[HSE06 with spin–orbit coupling] HgCdO2 (C2/m), electrons: 600 K Seebeck coefficient when doped to 1e+18 carriers per cubic centimeter = -463 μV/K, 600 K Seebeck coefficient when doped to 1e+19 carriers per cubic centimeter = -269 μV/K, 600 K Seebeck coefficient when doped to 1e+20 carriers per cubic centimeter = -103 μV/K
[r2SCAN with spin–orbit coupling] mercury zinc sulfide Hg₂ZnS₃ (P3m1, No. 156), holes in the valence band (remark: The undoped crystal's own electrons and holes change the coefficient by 10 μV/K or more up to 10¹⁹ per cm³ at 600 K and up to 10¹⁹ at 900 K, and the second set's often at heavier doping and lower temperature too. Those values, of which some even have their sign reversed, hang on the gap, and on giving electrons and holes the same relaxation time. r2SCAN usually makes a gap too narrow. HSE06 gives these bands a gap of 0.97 eV): 600 K Seebeck coefficient when doped to 1e+19 carriers per cubic centimeter = 416 μV/K, 600 K Seebeck coefficient when doped to 1e+20 carriers per cubic centimeter = 247 μV/K, 600 K Seebeck coefficient when doped to 1e+21 carriers per cubic centimeter = 84 μV/K
[r2SCAN with spin–orbit coupling] rock-salt barium monotelluride (Fm3̄m, No. 225), conduction-band electrons: 600 K Seebeck coefficient when doped to 1e+18 carriers per cubic centimeter = -579 μV/K, 600 K Seebeck coefficient when doped to 1e+19 carriers per cubic centimeter = -382 μV/K, 600 K Seebeck coefficient when doped to 1e+20 carriers per cubic centimeter = -193 μV/K, 600 K Seebeck coefficient when doped to 1e+21 carriers per cubic centimeter = -59 μV/K
[HSE06 with spin–orbit coupling] copper rhodium oxide CuRhO₂ (P6₃/mmc, No. 194), holes in the valence band: 600 K Seebeck coefficient when doped to 1e+18 carriers per cubic centimeter = 815 μV/K, 600 K Seebeck coefficient when doped to 1e+19 carriers per cubic centimeter = 617 μV/K, 600 K Seebeck coefficient when doped to 1e+20 carriers per cubic centimeter = 419 μV/K, 600 K Seebeck coefficient when doped to 1e+21 carriers per cubic centimeter = 225 μV/K
[HSE06 with spin–orbit coupling] ordered Cu₃Ta₀.₅Nb₀.₅S₄ (P4̄m2, No. 115), holes in the valence band: 600 K Seebeck coefficient when doped to 1e+18 carriers per cubic centimeter = 690 μV/K, 600 K Seebeck coefficient when doped to 1e+19 carriers per cubic centimeter = 492 μV/K, 600 K Seebeck coefficient when doped to 1e+20 carriers per cubic centimeter = 299 μV/K, 600 K Seebeck coefficient when doped to 1e+21 carriers per cubic centimeter = 125 μV/K
[r2SCAN with spin–orbit coupling] BaTe3O8 (C2/c), electrons: 600 K Seebeck coefficient when doped to 1e+18 carriers per cubic centimeter = -666 μV/K, 600 K Seebeck coefficient when doped to 1e+19 carriers per cubic centimeter = -469 μV/K, 600 K Seebeck coefficient when doped to 1e+20 carriers per cubic centimeter = -276 μV/K, 600 K Seebeck coefficient when doped to 1e+21 carriers per cubic centimeter = -100 μV/K
[HSE06 with spin–orbit coupling] K₃YB₂O₆ (Pnnm, No. 58), holes in the valence band: 600 K Seebeck coefficient when doped to 1e+18 carriers per cubic centimeter = 697 μV/K, 600 K Seebeck coefficient when doped to 1e+19 carriers per cubic centimeter = 499 μV/K, 600 K Seebeck coefficient when doped to 1e+20 carriers per cubic centimeter = 303 μV/K, 600 K Seebeck coefficient when doped to 1e+21 carriers per cubic centimeter = 123 μV/K
[HSE06 with spin–orbit coupling] MgSnP₂O₈ (C2/m, No. 12), conduction-band electrons: 600 K Seebeck coefficient when doped to 1e+18 carriers per cubic centimeter = -510 μV/K, 600 K Seebeck coefficient when doped to 1e+19 carriers per cubic centimeter = -314 μV/K, 600 K Seebeck coefficient when doped to 1e+20 carriers per cubic centimeter = -137 μV/K
[HSE06 with spin–orbit coupling] CdSiP2 (I-42d), holes: 600 K Seebeck coefficient when doped to 1e+18 carriers per cubic centimeter = 635 μV/K, 600 K Seebeck coefficient when doped to 1e+19 carriers per cubic centimeter = 442 μV/K, 600 K Seebeck coefficient when doped to 1e+20 carriers per cubic centimeter = 273 μV/K, 600 K Seebeck coefficient when doped to 1e+21 carriers per cubic centimeter = 135 μV/K
[r2SCAN with spin–orbit coupling] strontium bismuth oxide Sr₂Bi₂O₇ (Imma, No. 74), holes in the valence band (remark: The undoped crystal's own electrons and holes change the coefficient by 10 μV/K or more up to 10¹⁸ per cm³ at 600 K and up to 10¹⁹ at 900 K, and the second set's often at heavier doping and lower temperature too. Those values, of which some even have their sign reversed, hang on the gap, and on giving electrons and holes the same relaxation time. r2SCAN usually makes a gap too narrow. HSE06 gives these bands a gap of 1.71 eV): 600 K Seebeck coefficient when doped to 1e+18 carriers per cubic centimeter = 734 μV/K, 600 K Seebeck coefficient when doped to 1e+19 carriers per cubic centimeter = 560 μV/K, 600 K Seebeck coefficient when doped to 1e+20 carriers per cubic centimeter = 362 μV/K, 600 K Seebeck coefficient when doped to 1e+21 carriers per cubic centimeter = 168 μV/K
[r2SCAN with spin–orbit coupling] magnesium tellurite (Pnma, No. 62), holes in the valence band: 600 K Seebeck coefficient when doped to 1e+18 carriers per cubic centimeter = 776 μV/K, 600 K Seebeck coefficient when doped to 1e+19 carriers per cubic centimeter = 578 μV/K, 600 K Seebeck coefficient when doped to 1e+20 carriers per cubic centimeter = 380 μV/K, 600 K Seebeck coefficient when doped to 1e+21 carriers per cubic centimeter = 184 μV/K
[HSE06 with spin–orbit coupling] Ba3CaTa2O9 (P-3m1), holes: 600 K Seebeck coefficient when doped to 1e+18 carriers per cubic centimeter = 809 μV/K, 600 K Seebeck coefficient when doped to 1e+19 carriers per cubic centimeter = 611 μV/K, 600 K Seebeck coefficient when doped to 1e+20 carriers per cubic centimeter = 413 μV/K, 600 K Seebeck coefficient when doped to 1e+21 carriers per cubic centimeter = 214 μV/K
[HSE06 with spin–orbit coupling] potassium indium telluride KInTe₂ (I4/mcm, No. 140), holes in the valence band: 600 K Seebeck coefficient when doped to 1e+18 carriers per cubic centimeter = 662 μV/K, 600 K Seebeck coefficient when doped to 1e+19 carriers per cubic centimeter = 464 μV/K, 600 K Seebeck coefficient when doped to 1e+20 carriers per cubic centimeter = 268 μV/K, 600 K Seebeck coefficient when doped to 1e+21 carriers per cubic centimeter = 94 μV/K
[HSE06 with spin–orbit coupling] SrBeF4 (P21/c), holes (remark: The holes are so heavy that they may hop rather than move in bands, which the calculation assumes): 600 K Seebeck coefficient when doped to 1e+18 carriers per cubic centimeter = 855 μV/K, 600 K Seebeck coefficient when doped to 1e+19 carriers per cubic centimeter = 657 μV/K, 600 K Seebeck coefficient when doped to 1e+20 carriers per cubic centimeter = 459 μV/K, 600 K Seebeck coefficient when doped to 1e+21 carriers per cubic centimeter = 261 μV/K
[HSE06 with spin–orbit coupling] Ag₂GeS₃ (Cc, No. 9), conduction-band electrons: 600 K Seebeck coefficient when doped to 1e+18 carriers per cubic centimeter = -379 μV/K, 600 K Seebeck coefficient when doped to 1e+19 carriers per cubic centimeter = -192 μV/K, 600 K Seebeck coefficient when doped to 1e+20 carriers per cubic centimeter = -64 μV/K
[r2SCAN with spin–orbit coupling] SrAl2Se4 (Cccm), holes: 600 K Seebeck coefficient when doped to 1e+18 carriers per cubic centimeter = 702 μV/K, 600 K Seebeck coefficient when doped to 1e+19 carriers per cubic centimeter = 504 μV/K, 600 K Seebeck coefficient when doped to 1e+20 carriers per cubic centimeter = 307 μV/K, 600 K Seebeck coefficient when doped to 1e+21 carriers per cubic centimeter = 121 μV/K